La2NiMnO6 (space group P21/c) was studied in r2SCAN meta-GGA, where its V/N equals 11.6 Å³ per atom.